When Au$_2$LaZn$_5$ (No. 71) is calculated with r2SCAN meta-GGA, the real dielectric function ε$_1$(633 nm) is -14 and the ε$_2$ at 633 nm is 21.